r2SCAN gives copper germanium sulphide (Imm2, no. 44) a wavelength (dip in reflectance) of 520 nm and a reflectance (dip in reflectance) of 26 %.